DFT results

At the HSE06 level, Ba1 Ca2 O8 V2(011̄5) (space group R3̄) (outermost layer O, subsurface O and O, from the bulk band edges) shows an E_vac − E_VBM of 8.22 eV.
At the r²SCAN level, YIrF7 (space group P21/c) shows an E_form of -2.91 eV/atom.
According to r²SCAN, B2 H8 Mn1 (space group I4₁/acd) has a Bader partial charge averaged over Mn sites of 1.39 e, a Bader partial charge averaged over B sites of 1.77 e and a Bader partial charge averaged over H sites of -0.62 e.
At the r2SCAN+rVV10 shifted to the HSE06 gap level, ordered Cs₀.₅K₁.₅TlCl₃ (space group C2/m) shows a direct-transition absorption onset at α = 1 × 10⁴ cm⁻¹ of 5.15 eV, a theoretical offset of the absorption onset above the band gap of 0.08 eV, a direct-transition absorption onset at α = 10 × 10⁴ cm⁻¹ of 5.35 eV, an absorption coefficient at 589 nm from direct transitions of 0.00 per μm and an ideal solar cell efficiency for a 0.5 μm thick absorber with direct absorption only of 0.0 %.
At the r2SCAN+rVV10 level, Sn-site Au (AuSn) in rutile SnO₂ (1 in 8) (remark: doubtful) shows a M_tot per cell of 0.500 μB and a highest spin magnetic moment among all atomic sites of 0.210 μB.
According to r²SCAN, Ag1 Ba3 Rh1 (space group P2₁/m) has a barium 5d density of states at the Fermi energy per eV per barium atom of 0.60, a rhodium 4d density of states at the Fermi energy per eV per rhodium atom of 0.58 and a silver 4d density of states at the Fermi energy per eV per silver atom of 0.019.
According to r2SCAN with HSE06 band edges, O-site Cl (ClO) in Ba1 Na1 O9 P3 (space group P2₁2₁2₁) (site 4a at 0.01 0.06 0.93) has a (+1/-1) charge transition level above the VBM of 4.58 eV and a (+1/-1) charge transition level below the CBM of 2.88 eV.
At the r²SCAN level, Ga1 Nb2 Ti1 (space group P4₂/mmc) shows an E_form of -0.27 eV/atom.
At the r²SCAN level, Y2Ni2Ir5 (space group R-3m) shows a spectral width of the hyperbolic regime of 0.00 eV and a mean interband ε″ (800–2500 nm) of 61.
According to r²SCAN, Ni8 Sn1 (space group I4/mmm) has a real dielectric function ε_1(633 nm) of -12 and an ε″(633 nm) of 19.
At the r2SCAN+rVV10 with HSE06 band edges level, W2SeS3 (space group Pm) shows a p-type pinning energy E_pin(p) − E_VBM of -1.67 eV and an n-type doping limit (E_CBM − E_F) of -0.88 eV.
According to r2SCAN+U, Al1 O3 V1 (space group P2₁/m) (at 300 K) has a κ_ph ∥ a of 22 W/m-K, a κ_L along b of 32 W/m-K and a lattice part of the thermal conductivity along c of 22 W/m-K.
At the r²SCAN level, Al1 Ba3 F1 O4 (space group Pnma) shows a pressure derivative of the band gap of 40.4 meV/GPa, a theoretical volumetric deformation potential of the energy gap of -3.21 eV, a theoretical rate of change of the minimum vertical gap with the natural logarithm of volume of -2.76 eV and a bulk modulus (K) of 79.7 GPa.
According to r²SCAN, Eu₂(C₂O₄)(HPO₃)₂·4H₂O (space group P1̄) (remark: without LO-TO splitting) has a highest optical phonon frequency at Γ of 3664 1/cm.
At the HSE06 with spin–orbit coupling level, As2 Cd1 (space group I4₁22) shows an undoped electrical conductivity over relaxation time along the a axis at 600 K of 0.00035 ×10¹⁸ per Ω m s, an undoped electrical conductivity over relaxation time along the a axis at 900 K of 0.016 ×10¹⁸ per Ω m s, an undoped conductivity σ along lattice vector c divided by scattering time τ at 600 K of 0.0011 ×10¹⁸ per Ω m s and an undoped conductivity σ along lattice vector c divided by scattering time τ at 900 K of 0.046 ×10¹⁸ per Ω m s.
At the r²SCAN level, Ba4 O10 Sn3(100) (space group I4/mmm) (outermost layer Ba4 O10 Sn3, subsurface Ba4 O10 Sn3) shows an out-of-plane displacement of outer barium atoms (positive away from the slab centre) of -0.13 angstrom and an out-of-plane displacement of outer tin atoms (positive away from the slab centre) of -0.06 angstrom.
According to r²SCAN, K2 O6 Te1 Zn2 (space group C2/m) has an energy above the convex hull of 2 meV atom⁻¹, a cohesion energy of 3.76 eV/atom, a density of 4.69 g cm⁻³ and a formation energy per atom including spin-orbit coupling of -1.578 eV/atom.
According to r2SCAN+SOC, RbMgAsCl6 (space group P312) has an average volume per atom of 30.0 Å³/atom.
At the PBEsol level, PtAu3 (space group R-3m) shows an average volume per atom of 16.4 Å³/atom.
According to SevenNet-0 (machine-learned potential), ordered In₀.₁₂₅Sc₀.₈₇₅N (space group R3̄m) has a K_0 of 174 GPa.
According to r²SCAN, Ca2 Cl1 N1 (space group R3̄m) has a high-frequency dielectric constant of 4.27, an ε_0 − ε_∞ of 7.98, an optical index n of 2.07, a n_max − n_min of 0.077, a sub-gap reflectivity R of 0.121 and a clamped-ion polarisability of 9.43 Å³ per formula unit.
According to r²SCAN, Mg2 N3 Nb1 (space group C2/m) has a CBM effective mass of 0.45 mₑ.
According to r2SCAN+D3, δ-WC has a K_0 of 412 GPa. When WC (P-6m2) is measured, the bulk modulus is 421 GPa.
According to r²SCAN, Co3 Ni2 Rh1 (space group Fddd) has a density of states at the Fermi energy of 0.81 per eV per atom.